{"compound": "Ba3(BO3)P", "space_group": "P63/mmc", "system": "Ba vacancy (VBa), defect at 4f (1/3, 2/3, 0.6), optimal synthesis conditions for its formation", "method": "r2SCAN with HSE06 band edges", "remark": "further charges may be stable", "formation energy with Fermi level at valence band top (charge -1) [eV]": 2.56, "formation energy with Fermi level at valence band top (charge -2) [eV]": 3.10}
{"compound": "TlVO(SO4)2", "space_group": "P212121", "system": "Ti on the vanadium site (Ti_V), at the defect's most favorable μ limit", "method": "r2SCAN with HSE06 band edges", "remark": "further charges may be stable", "formation energy with Fermi level at valence band top (charge +1) [eV]": 0.14, "formation energy with Fermi level at valence band top (charge 0) [eV]": 1.38, "formation energy with Fermi level at valence band top (charge -1) [eV]": 2.56}
{"compound": "ZnMoTeO6", "space_group": "P21212", "system": "Te on Mo's site, in the growth that favours it most", "method": "r2SCAN+rVV10 with HSE06 band edges", "formation energy with Fermi level at valence band top (charge +2) [eV]": -0.51, "formation energy with Fermi level at valence band top (charge 0) [eV]": 1.32, "formation energy with Fermi level at valence band top (charge -1) [eV]": 4.21, "formation energy with Fermi level at valence band top (charge -2) [eV]": 6.61}
{"compound": "α-germanium telluride", "space_group": "R3m", "system": "Mn on the Ge site (MnGe), at the defect's most favorable μ limit", "method": "r2SCAN+rVV10 with HSE06 band edges", "formation energy with Fermi level at valence band top (charge -3) [eV]": 3.02}
{"compound": "AgCd2AlS4", "space_group": "I-42m", "system": "Mg on the Al site (MgAl), at the defect's most favorable μ limit", "method": "r2SCAN with HSE06 band edges", "remark": "further charges may be stable", "formation energy with Fermi level at valence band top (charge +1) [eV]": 1.58, "formation energy with Fermi level at valence band top (charge 0) [eV]": 1.24, "formation energy with Fermi level at valence band top (charge -1) [eV]": 1.81}
{"compound": "Sr2Bi2O5", "space_group": "P21/m", "system": "Bi antisite on the Sr site (BiSr), 2e position (0.11, 0.25, 0.15), grown under conditions most conducive to this defect", "method": "r2SCAN with HSE06 band edges", "remark": "further charges may be stable", "formation energy with Fermi level at valence band top (charge +3) [eV]": -1.23, "formation energy with Fermi level at valence band top (charge +2) [eV]": -1.46, "formation energy with Fermi level at valence band top (charge +1) [eV]": -1.48}
{"compound": "Mg2TeSe", "space_group": "P3m1", "system": "Mg vacancy (VMg), 1a site (0, 0, 0), most favorable growth conditions for the defect", "method": "r2SCAN+rVV10 with HSE06 band edges", "formation energy with Fermi level at valence band top (charge +2) [eV]": 2.34, "formation energy with Fermi level at valence band top (charge -1) [eV]": 3.14, "formation energy with Fermi level at valence band top (charge -2) [eV]": 4.54}
{"compound": "YCuOSe", "space_group": "P4/nmm", "system": "Mg on Cu's site, in the growth that favours it most", "method": "r2SCAN with HSE06 band edges", "remark": "further charges may be stable", "formation energy with Fermi level at valence band top (charge +1) [eV]": 0.26, "formation energy with Fermi level at valence band top (charge 0) [eV]": 2.49, "formation energy with Fermi level at valence band top (charge -1) [eV]": 4.63}
{"compound": "kesterite copper magnesium tin selenide", "system": "F on the Se site (FSe), at the defect's most favorable μ limit", "method": "r2SCAN with HSE06 band edges", "remark": "further charges may be stable", "formation energy with Fermi level at valence band top (charge +1) [eV]": 1.30, "formation energy with Fermi level at valence band top (charge 0) [eV]": 2.04, "formation energy with Fermi level at valence band top (charge -1) [eV]": 2.69}
{"compound": "Nb3Sb2Te5", "space_group": "I-43m", "system": "I on the Te site (ITe), 12d (0.25, 0.5, 0), at the defect's most favourable chemical potentials", "method": "r2SCAN with HSE06 band edges", "formation energy with Fermi level at valence band top (charge +1) [eV]": 0.78, "formation energy with Fermi level at valence band top (charge 0) [eV]": 2.02}
{"compound": "potassium hexahydroxoplumbate(IV)", "space_group": "R-3", "system": "Pb antisite on the K site (PbK), host decomposition products as atomic reservoirs", "method": "r2SCAN with HSE06 band edges", "remark": "further charges may be stable", "formation energy with Fermi level at valence band top (charge +1) [eV]": -2.15}
{"compound": "rhodium diarsenide", "space_group": "P21/c", "system": "N on the As site (NAs), 4e position (0.16, 0.13, 0.82), grown under conditions most conducive to this defect", "method": "r2SCAN with HSE06 band edges", "formation energy with Fermi level at valence band top (charge +2) [eV]": 3.67, "formation energy with Fermi level at valence band top (charge 0) [eV]": 3.31}
{"compound": "beta-Ga2O3", "space_group": "C2/m", "system": "interstitial Li, in the growth that favours it most", "method": "r2SCAN with HSE06 band edges", "formation energy with Fermi level at valence band top (charge +1) [eV]": -1.48, "formation energy with Fermi level at valence band top (charge 0) [eV]": 2.67}
{"compound": "α-magnesium bismuthide", "space_group": "P-3m1", "system": "native Mg interstitial (Mg_i), at the defect's most favorable μ limit", "method": "r2SCAN+rVV10 with HSE06 band edges", "remark": "further charges may be stable", "formation energy with Fermi level at valence band top (charge +2) [eV]": 0.40, "formation energy with Fermi level at valence band top (charge +1) [eV]": 0.63, "formation energy with Fermi level at valence band top (charge 0) [eV]": 0.87}
{"compound": "zinc-blende ZnSe", "system": "O on the Se site (OSe), at the defect's most favorable μ limit", "method": "r2SCAN with HSE06 band edges", "formation energy with Fermi level at valence band top (charge 0) [eV]": 1.03, "formation energy with Fermi level at valence band top (charge -1) [eV]": 3.67}
{"compound": "BiInS3", "space_group": "Pnma", "system": "Sn on the Bi site (SnBi), at the defect's most favorable μ limit", "method": "r2SCAN+rVV10 with HSE06 band edges", "remark": "further charges may be stable", "formation energy with Fermi level at valence band top (charge +3) [eV]": -0.28, "formation energy with Fermi level at valence band top (charge +2) [eV]": -0.40, "formation energy with Fermi level at valence band top (charge +1) [eV]": -0.47, "formation energy with Fermi level at valence band top (charge 0) [eV]": 0.71, "formation energy with Fermi level at valence band top (charge -1) [eV]": 1.73}
{"compound": "Mg3BiN", "space_group": "Pm-3m", "system": "N vacancy, in the growth that favours it most", "method": "r2SCAN with HSE06 band edges", "remark": "further charges may be stable", "formation energy with Fermi level at valence band top (charge +3) [eV]": 0.11, "formation energy with Fermi level at valence band top (charge +2) [eV]": -0.80, "formation energy with Fermi level at valence band top (charge +1) [eV]": -0.68, "formation energy with Fermi level at valence band top (charge 0) [eV]": 0.58}
{"compound": "CZTS", "space_group": "Pmn21", "system": "Al on the Sn site (AlSn), at the defect's most favorable μ limit", "method": "r2SCAN with HSE06 band edges", "formation energy with Fermi level at valence band top (charge 0) [eV]": 0.81, "formation energy with Fermi level at valence band top (charge -1) [eV]": 0.88}
{"compound": "benitoite-type BaSnSi3O9", "system": "Ba vacancy (VBa), at the defect's most favorable μ limit", "method": "r2SCAN with HSE06 band edges", "remark": "further charges may be stable", "formation energy with Fermi level at valence band top (charge -1) [eV]": 5.91, "formation energy with Fermi level at valence band top (charge -2) [eV]": 7.92}
{"compound": "InAsSe", "space_group": "Pnma", "system": "Se vacancy (VSe), at the defect's most favorable μ limit", "method": "r2SCAN+rVV10 with HSE06 band edges", "formation energy with Fermi level at valence band top (charge +2) [eV]": 1.28, "formation energy with Fermi level at valence band top (charge 0) [eV]": 1.18, "formation energy with Fermi level at valence band top (charge -1) [eV]": 2.94, "formation energy with Fermi level at valence band top (charge -2) [eV]": 4.51}
{"compound": "InAl3Sb4", "space_group": "P-43m", "system": "Co on the In site (CoIn), at the defect's most favorable μ limit", "method": "r2SCAN+rVV10 with HSE06 band edges", "formation energy with Fermi level at valence band top (charge +2) [eV]": 3.10, "formation energy with Fermi level at valence band top (charge +1) [eV]": 2.64, "formation energy with Fermi level at valence band top (charge 0) [eV]": 2.28, "formation energy with Fermi level at valence band top (charge -1) [eV]": 2.36, "formation energy with Fermi level at valence band top (charge -2) [eV]": 3.78}
{"compound": "In2AsP", "space_group": "I-42d", "system": "O on the As site (OAs), at the defect's most favorable μ limit", "method": "r2SCAN+rVV10 with HSE06 band edges", "formation energy with Fermi level at valence band top (charge +1) [eV]": 1.15, "formation energy with Fermi level at valence band top (charge 0) [eV]": 1.96, "formation energy with Fermi level at valence band top (charge -1) [eV]": 3.06}
{"compound": "Sb4O4(SO4)(OH)2", "space_group": "Pca21", "system": "N on O's site, site 4a at 0.12 0.49 0.59, in equilibrium with the phases into which the crystal would decompose", "method": "r2SCAN with HSE06 band edges", "remark": "further charges may be stable", "formation energy with Fermi level at valence band top (charge +1) [eV]": 3.21, "formation energy with Fermi level at valence band top (charge 0) [eV]": 3.73, "formation energy with Fermi level at valence band top (charge -1) [eV]": 4.68}
{"compound": "wurtzite-stannite copper zinc germanium sulfide", "system": "Al on the Zn site (AlZn), at the defect's most favorable μ limit", "method": "r2SCAN with HSE06 band edges", "remark": "further charges may be stable", "formation energy with Fermi level at valence band top (charge +1) [eV]": -0.18, "formation energy with Fermi level at valence band top (charge 0) [eV]": 1.44, "formation energy with Fermi level at valence band top (charge -1) [eV]": 2.90}